Calculated properties

formula; symmetry; functional; remark; volume per atom [Å3/atom]
YSc3; Pmm2; r2SCAN meta-GGA; -; 27
quaternary Heusler CrFeCoGa; -; GGA-PBEsol; doubtful; 12